With r²SCAN, we obtain for CuP4O11 (copper ultraphosphate) (space group P-1) a hull distance of 0.0 meV atom⁻¹, an atomisation energy per atom of 5.08 eV atom⁻¹ and a mass density of 3.06 g/cc.
With r2SCAN+SOC, we obtain for Sc4PdAg3 (space group P4/mmm) a mean density of states in a window of roughly ±0.2 eV centred on E_F of 0.719 states/eV per atom.
With r2SCAN+rVV10, we obtain for La4Sb3N2 (space group C2/m) an EFG tensor eigenvalue V_zz for N of -1.41 ×10²¹ V/m², an asymmetry parameter η of the N EFG tensor of 0.73, a N quadrupolar coupling magnitude of 0.699 MHz and a highest ν_NQR(N) of 0.651 MHz.
Calculations on the N_{S} defect in TlNdS2 (space group R-3m) (in the growth regime where the defect forms most readily) with r2SCAN+rVV10 with HSE06 band edges yield a defect formation energy of the +1 charge state for E_F at the valence band edge of 3.41 eV, a defect formation energy of the 0 charge state for E_F at the valence band edge of 2.94 eV and a defect formation energy of the -1 charge state for E_F at the valence band edge of 2.94 eV.
With r2SCAN with HSE06 band edges, we obtain for the Ba_{Ag} defect in BaAg2O2 (space group I41/amd) (at the chemical potentials of the host's decomposition phases) a defect formation energy of the 0 charge state for E_F at the valence band edge of 3.31 eV and a defect formation energy of the -1 charge state for E_F at the valence band edge of 5.99 eV.
With r²SCAN, we obtain for CdAs2 (cadmium diarsenide) (space group I4122) a ΔE_f of -0.15 eV atom⁻¹. Measurements on it find a formation enthalpy of -4.2 kcal/mol (298 K).
Calculations on MnAl2Si (space group P63/mmc) with r²SCAN yield a C* (CIE L*C*h) of 5, a color coordinate L* of 68, an a* (CIE 1976 L*a*b*) of 2, a b* component in CIE L*a*b* color space of -4.4, a smallest eigenvalue of the plasma frequency tensor of 1.90 eV and an intermediate principal plasma energy normalized to the largest of 0.75.
Calculations on Zr2VC2N (space group P-3m1) with GGA-PBEsol yield a lowest zone-center optical phonon frequency (negative if imaginary) of 151.0 cm⁻¹, a ρ_ab (phonon-limited, 300 K) of 47.96 μΩ·cm, a c-axis electron-phonon resistivity at 300 K of 78.35 μΩ·cm, a λ_ep of 0.512 and an electron mean free path at 300 K of 3.982 nm.
Calculations on the a-DyLaO3/ML MoS2 interface with r2SCAN with hybrid band edges (remark: a learned potential made the glass; this method failed its lab check; 4f levels left out) yield an electron tunneling barrier of 3.378 eV and a hole tunneling barrier of -0.187 eV.
Calculations on Hf4Co5Zn (space group P4/mmm) with r²SCAN yield a free-carrier plasma frequency of 3.16 eV, an RMS Fermi velocity of 3.36 ×10⁵ m/s, a product of electrical resistivity ρ and carrier mean free path λ of 19.0 ×10⁻¹⁶ Ω m², a minimum plasma energy ħω_p of 1.65 eV, a maximum plasma frequency of 3.69 eV and a ρλ product along the best axis of 14.4 ×10⁻¹⁶ Ω m².
Calculations on the Tm_{Mg} defect in CaTi2O4-type magnesium aluminate with r2SCAN with HSE06 band edges (remark: further charges may be stable; 4f levels left out) yield a (+/0) charge transition level above the VBM of 6.76 eV and a (+/0) charge transition level below the CBM of 0.36 eV.
With r2SCAN+rVV10, we obtain for Pb6LaO7Cl (space group C2/m) a Pb 6s orbital occupancy per atom of 1.7, a mean energy of the filled lead 6s states measured from the valence band edge of -5.84 eV, a Pb 6p orbital occupancy per atom of 1.2, a mean energy of the filled lead 6p states measured from the valence band edge of -2.54 eV, a La 5d orbital occupancy per atom of 1.0 and a mean energy of the filled lanthanum 5d states measured from the valence band edge of -2.75 eV.